First-principles data

When TiWRu6Al4 (Pmmm) (1 + 1 superlattice) is calculated with r2SCAN, the mean nearest-neighbour (NN) distance of tungsten for a coordination number of 8 is 2.606 Å.